At the r2SCAN+rVV10 level, La8Si3Sb3 (C2) shows a states at the Fermi level of 0.99 per eV per atom. At the DFT (r2SCAN) level, the scandium palladium silicide Sc3Pd2Si4 (C2/m) shows a states at the Fermi level of 0.34 per eV per atom. According to DFT (r2SCAN), the calcium rhodium silicide Ca2Rh3Si (R-3m) has a states at the Fermi level of 0.43 per eV per atom. According to DFT (r2SCAN), intermetallic YCoSn (Pnma) has a states at the Fermi level of 0.53 per eV per atom. At the DFT (r2SCAN) level, intermetallic Cu6Zn6Sn (Immm) shows a states at the Fermi level of 0.22 per eV per atom. According to DFT (r2SCAN), Sc3Ru3SiP2 (P-62m) has a states at the Fermi level of 0.27 per eV per atom. According to DFT (r2SCAN), intermetallic Mg2Co2Sn (P4/mbm) has a states at the Fermi level of 0.71 per eV per atom. According to DFT (r2SCAN), the strontium technetium nitride Sr3TcN3 (R-3) has a states at the Fermi level of 0.15 per eV per atom. At the DFT (r2SCAN) level, the cerium silicide Ce2Si7 (Cmmm) shows a states at the Fermi level of 0.76 per eV per atom. According to DFT (r2SCAN), the palladium platinum germanide Pd4Pt5Ge4 (I4/m) has a states at the Fermi level of 0.37 per eV per atom. At the DFT (r2SCAN) level, MgRh2Zn2Ga2 (R-3m) shows a states at the Fermi level of 0.43 per eV per atom. At the DFT (r2SCAN) level, Ti3Zr3SiAs2 (P-62m) shows a states at the Fermi level of 0.33 per eV per atom.